Within r2SCAN shifted to the HSE06 gap, SrPbSiO4 (space group P212121) is found to have a refractive index na at 589 nm of 1.99, an index of refraction along b at a wavelength of 589 nm of 1.97 and a refractive index n in the crystallographic c direction at λ = 589 nm of 2.01.
Within r2SCAN, SrCa6Sn3N2 (space group Cmmm) is found to have a plasma frequency of 1.47 eV, a √⟨v_F²⟩ of 4.15 ×10⁵ m/s, a resistivity–mean free path product (ρλ) of 104 ×10⁻¹⁶ Ω m², a minimum plasma frequency of 0.61 eV, a largest principal value of ωp of 1.98 eV and a product of resistivity and electron mean free path along the most favourable axis of 58.4 ×10⁻¹⁶ Ω m².
Re(Ta) in Ba2LaTaO6 (space group R-3, #148) (substituted fraction x = 1/4) was studied in r2SCAN (remark: doubtful), where its highest spin magnetic moment among all atomic sites equals 1.079 μB.
Rb2Li2CeO4 (space group C2/m, #12) was studied in r2SCAN shifted to the HSE06 gap, where its lowest photon energy with direct absorption coefficient α_dir ≥ 1 μm⁻¹ equals 4.49 eV, its computed absorption onset relative to the band gap equals 0.24 eV, its lowest photon energy with direct absorption coefficient α_dir ≥ 10 μm⁻¹ equals 4.71 eV, its α at 589 nm (direct transitions only) equals 0.00 per μm and its photovoltaic efficiency limit of a 0.5 μm film from direct optical transitions equals 0.0 %.
BaAuSn2Ge (space group I4mm, #107) was studied in PBEsol, where its near-Fermi-level density of states (DOS, window half-width ≈ 0.4 eV) equals 0.278 states/eV per atom, its maximum phonon frequency at Γ (simulation cell) equals 196.1 cm⁻¹ and its alloy formation enthalpy from the I4mm parent compounds BaAuSn3 and BaAuGe3 equals 5.522 meV atom⁻¹.
Within r2SCAN, Sr2TaIr4Ge3 (space group P-4m2, #115) is found to have an elastic stiffness constant C11 of 190 GPa, an elastic stiffness constant C12 of 117 GPa, an elastic stiffness constant C13 of 94.9 GPa, an elastic stiffness constant C33 of 180 GPa, an elastic stiffness constant C44 of 64.2 GPa and an elastic stiffness constant C66 of 72.8 GPa.
AuCu3-type ThSn3 was studied in r2SCAN, where its bulk modulus K equals 74 GPa.
AgGa7 (space group Fm-3m, #225) was studied in PET-OMat-S (machine-learned potential) (remark: without LO-TO splitting), where its maximum zone-center phonon frequency (no LO-TO splitting) equals 135 cm⁻¹.
Within PBEsol, KNa2VSe4 (space group I-42m) is found to have an electron band mass of 0.90 m0.
Neutral Va(Zr) in ZrCuSn (space group Pnma, #62) (Zr-rich conditions) was studied in r2SCAN, where its E_form equals 2.27 eV.
RaAl4 (space group I4/mmm, #139) was studied in r2SCAN, where its average QTAIM atomic volume of Ra equals 30.0 Å^3 and its average QTAIM atomic volume of Al equals 23.4 Å^3.
Within r2SCAN, ClF5 (space group I4, #79) is found to have a bulk modulus K of 6 GPa.
Within r2SCAN with HSE06 band edges, Si on B's site in PbB4O7 (space group Pmn21) (site 4b at 0.12 0.67 0.49) (remark: further charges may be stable) is found to have a N_unpaired (q = +1) of 0.00 and a N_unpaired (q = 0) of 1.
LaInO3 (space group R-3c, #167) was studied in r2SCAN shifted to the HSE06 gap, where its lowest photon energy with direct absorption coefficient α_dir ≥ 1 μm⁻¹ equals 4.89 eV, its computed absorption onset relative to the band gap equals 0.44 eV, its lowest photon energy with direct absorption coefficient α_dir ≥ 10 μm⁻¹ equals 5.43 eV, its α at 589 nm (direct transitions only) equals 0.00 per μm and its photovoltaic efficiency limit of a 0.5 μm film from direct optical transitions equals 0.0 %.
BaAg5In2 (space group Immm, #71) was studied in r2SCAN, where its magnitude of the In quadrupole coupling constant equals 224 MHz and its max. NQR freq. (In) equals 36.6 MHz.
Within r2SCAN+rVV10 shifted to the HSE06 gap, BiAlCl6 (space group P21/c, #14) is found to have a refractive index at 589 nm for light polarized at 39° to a of 1.87, an index of refraction along b at a wavelength of 589 nm of 1.91 and a 589 nm refractive index for polarization 42° off the c-axis of 1.92.
K3AgU2S6 (space group C2/m) was studied in r2SCAN+rVV10, where its magnetic polarization J equals 0.15 T and its degree of spin polarisation at the Fermi energy equals 100 %.
Within r2SCAN, Cu2CdSiTeS3 (space group Pmn21, #31) is found to have a ρ of 4.84 g/cm^3, a ΔE vs. competing phases of 64 meV atom⁻¹ and a cohesive energy per atom of 3.58 eV per atom.
Within r2SCAN, Sr3Pd3Zn (space group Cmcm, #63) is found to have a computed VBM–CBM gap of 0.00 eV.
Within optB88-vdW, CaMg5As4 (space group P-3m1, #164) is found to have an average volume per atom of 22.6 Å3/atom.
Within r2SCAN, Sc5Fe2Cu (space group I4/mcm, #140) is found to have a principal EFG component Vzz at the Fe site of -2.82 ×10²¹ V/m², an EFG asymmetry parameter η at the Fe site of 0.49, a principal EFG component Vzz at the Cu site of 0.70 ×10²¹ V/m², an EFG asymmetry parameter η at the Cu site of 0.00, a magnitude of the Cu quadrupole coupling constant of 3.74 MHz and a max. NQR freq. (Cu) of 1.87 MHz.
the junction between In0.5Ga0.5P and In0.4375Ga0.5625P, pseudomorphic on In0.4375Ga0.5625P(001) was studied in HSE06+SOC, where its conduction band offset ΔEc (positive if lower in In0.5Ga0.5P) equals 0.0199 eV, its valence band offset ΔEv (positive if lower in In0.4375Ga0.5625P) equals 0.0213 eV, its computed Eg(In0.5Ga0.5P) equals 1.95 eV and its computed Eg(In0.4375Ga0.5625P) equals 1.99 eV.
Within r2SCAN, NaGaP2S6 (space group Fdd2, #43) is found to have a minimum P–S interatomic distance of 2.02 Å, a minimum Ga–S interatomic distance of 2.42 Å and a minimum Na–S interatomic distance of 2.89 Å.
MgV2Se4 (space group C2/m) was studied in HSE06+D3, where its computed smallest direct band-gap energy Eg,dir equals 1.56 eV and its ρ equals 5.40 g/cm^3.
Within HSE06, Cs2CaZn2S4 (space group C2/m, #12) (uniaxially strained by +1% along [010]) is found to have a computed VBM–CBM gap of 3.60 eV.
Within r2SCAN, TiV3C2P2 (space group P3m1, #156) is found to have a shear modulus G of 157 GPa, a tensile modulus of 382 GPa, a ν of 0.22, a ρ of 5.23 g/cm^3, a K of 225 GPa and an elastic anisotropy index Aᵁ of 0.38.
CdSiPBi (space group I212121, #24) was studied in MACE-MPA-0 (machine-learned potential) (remark: doubtful: it relaxed to a cell whose proportions differ from the given one's by over 8%), where its bulk modulus K equals 47 GPa.
Within r2SCAN+U, NaZnCrO4 (space group I-4) is found to have a magnetic polarization J of 0.11 T.
Within r2SCAN+rVV10, RbSb3Se5 (space group Pnma, #62) is found to have a VB1–VB2 splitting of 0.00 eV.
TiAuZn2 (space group F-43m, #216) was studied in r2SCAN, where its total DOS at the Fermi energy calculated with SOC equals 0.45 per eV per atom.
Within HSE06+SOC, holes in 2H-WTe2 (space group P63/mmc, #194) is found to have a Seebeck coefficient α for a doping density of 1e+18/cm³ at room temperature of 470 μV/K, a Seebeck coefficient α for a doping density of 1e+19/cm³ at room temperature of 275 μV/K, a Seebeck coefficient α for a doping density of 1e+20/cm³ at room temperature of 101 μV/K and a Seebeck coefficient α for a doping density of 1e+21/cm³ at room temperature of 27 μV/K.
La6CoRu2Au (space group R3, #146) was studied in r2SCAN, where its elastic stiffness constant C11 equals 57.7 GPa, its elastic stiffness constant C12 equals 35.1 GPa, its elastic stiffness constant C13 equals 34.4 GPa, its elastic stiffness constant C33 equals 69.6 GPa, its elastic stiffness constant C44 equals 16.4 GPa and its elastic stiffness constant C14 equals -0.5 GPa.